{"compound": "HfCoPt2", "space_group": "I4/mmm", "system": "(100) surface, 7.8 Å film", "method": "PBEsol+DMFT", "largest lasting moment of a d shell in the paramagnet [μB]": 1.815, "largest instantaneous moment of a d shell [μB]": 1.950}
{"compound": "Ni5TiS2", "space_group": "I4/mmm", "method": "PBEsol+DMFT", "largest lasting moment of a d shell in the paramagnet [μB]": 0.095, "largest instantaneous moment of a d shell [μB]": 1.599, "mass enhancement of the quasiparticles": 1.324}
{"compound": "tetragonal CrB", "method": "PBEsol+DMFT", "largest lasting moment of a d shell in the paramagnet [μB]": 0.160, "largest instantaneous moment of a d shell [μB]": 1.861, "mass enhancement of the quasiparticles": 1.229}
{"compound": "FeSeO4", "space_group": "Pmn21", "method": "PBEsol+DMFT", "remark": "not the ground state", "largest lasting moment of a d shell in the paramagnet [μB]": 3.877, "largest instantaneous moment of a d shell [μB]": 3.894}
{"compound": "K2LaRuO6", "space_group": "Fm-3m", "method": "PBEsol+DMFT", "largest lasting moment of a d shell in the paramagnet [μB]": 0.500, "largest instantaneous moment of a d shell [μB]": 1.760}
{"compound": "Hf4TiV2N7", "space_group": "R3m", "method": "PBEsol+DMFT", "remark": "not the ground state", "largest lasting moment of a d shell in the paramagnet [μB]": 1.789, "largest instantaneous moment of a d shell [μB]": 2.343}
{"compound": "Sc2MnPt9", "space_group": "P4/mmm", "method": "PBEsol+DMFT", "largest lasting moment of a d shell in the paramagnet [μB]": 3.998, "largest instantaneous moment of a d shell [μB]": 4.093}
{"compound": "Ti2ZrMoS8", "space_group": "P2/m", "system": "-0.75% strain applied along the [100] axis", "method": "PBEsol+DMFT", "largest lasting moment of a d shell in the paramagnet [μB]": 0.730, "largest instantaneous moment of a d shell [μB]": 1.934, "mass enhancement of the quasiparticles": 1.509}
{"compound": "VPt3Zn2", "space_group": "P4/mmm", "method": "PBEsol+DMFT", "largest lasting moment of a d shell in the paramagnet [μB]": 0.494, "largest instantaneous moment of a d shell [μB]": 1.986, "mass enhancement of the quasiparticles": 1.287}
{"compound": "CsVTe3", "space_group": "C2221", "method": "PBEsol+DMFT", "largest lasting moment of a d shell in the paramagnet [μB]": 0.265, "largest instantaneous moment of a d shell [μB]": 1.946, "mass enhancement of the quasiparticles": 1.205}
{"compound": "Ni2SiO4", "space_group": "Fd-3m", "system": "(110)-plane biaxial strain: -0.8%", "method": "PBEsol+DMFT", "largest lasting moment of a d shell in the paramagnet [μB]": 1.876, "largest instantaneous moment of a d shell [μB]": 1.908}
{"compound": "LuRu3B2", "space_group": "P6/mmm", "method": "PBEsol+DMFT", "largest lasting moment of a d shell in the paramagnet [μB]": 0.112, "largest instantaneous moment of a d shell [μB]": 1.508, "mass enhancement of the quasiparticles": 1.180}